First-principles data

Sn3Ba4O10 (space group Cmce), S-for-Sn substitution
functional: the study of a defect in HSE06 (with r²SCAN's lattice and size correction)
EC − ED (HSE06): 2.10 eV
deepest defect transition level measured from the nearer of the VBM and CBM (HSE06): 2.10 eV

SiTe2 (space group P21/c), at 600 K
functional: r²SCAN+rVV10
cubic force at classical thermal amplitudes (% of harmonic): 26
percentage contribution of four-phonon processes to the scattering of heat-carrying phonons: 18
100 × κC/(κP + κC): 13

Ni6Nb3Ta4 (space group R-3m)
functional: DFT (r2SCAN)
absorption cross section per unit volume of a small sphere in water from 400 to 700 nm: 12 μm²/μm³
absorption cross section per unit volume of a small sphere in water from 700 to 1350 nm: 3.7 μm²/μm³

CrAl3S6 (space group R3)
functional: DFT (r2SCAN)
bulk modulus B: 79 GPa

In5Pd2La4 (space group P2/m)
functional: DFT (r2SCAN)
ΔHf: -0.70 eV per atom

AlTi4AsN2 (space group P-6m2)
functional: DFT (r2SCAN)
shear modulus: 114 GPa
E-modulus: 280 GPa
Poisson's ratio σ: 0.23
density: 5.13 g/cm3
bulk modulus: 171 GPa
universal anisotropic index: 0.20

Au5Ca2Si (space group I4mm)
functional: DFT (r2SCAN)
mean imaginary part of the interband dielectric function from 800 to 2500 nm: 45

tetragonal Ti5Si4(001)/hexagonal magnesium(0001) junction
functional: r²SCAN+rVV10
W_sep: 1.95 J/m^2
shortest distance across the interface: 2.61 angstrom
contact potential: 0.522 eV

BiPt5Fe (space group P4/mmm)
functional: DFT (r2SCAN)
magnitude of the Fe spin magnetic moment with spin-orbit coupling: 3.58 μ_B
magnitude of the Pt spin magnetic moment with spin-orbit coupling: 0.20 μ_B

VNa6Br6Cl2 (space group Fm-3m)
functional: r²SCAN+U+rVV10 shifted to the HSE06 gap
zero-frequency electronic refractive index: 1.68
clamped-ion dielectric permittivity ε(∞): 2.83
refractive index n (λ = 589 nm): 1.71
Abbe value: 41
photon energy at which the direct absorption coefficient reaches 1 μm⁻¹: 5.67 eV
theoretical absorption onset relative to the band gap: 1.39 eV

CuFr4Br3 (space group Cmmm)
functional: DFT (PBEsol)
average electron effective mass: 0.52 m_e

Pd2BaSi (space group R-3m)
functional: DFT (r2SCAN)
ħω_p (intraband, unscreened): 5.81 eV
smallest principal Drude plasma energy ħω_p: 1.89 eV
lowest plasmon energy: 10.71 eV
Q_LSP (−ε′/ε″) at 633 nm: 0.24
solar absorptivity of the opaque material: 39 %
fraction of daylight transmitted by a 10-nm-thick film: 40 %